According to DFT-r2SCAN, Fe3CoB4 (Pm) has a total spin moment per formula unit of 0.00 μB.
At the DFT-r2SCAN level, Ho2HfPt9 (P4/mmm) (remark: 4f moments left out) shows a total spin moment per formula unit of 0.00 μB.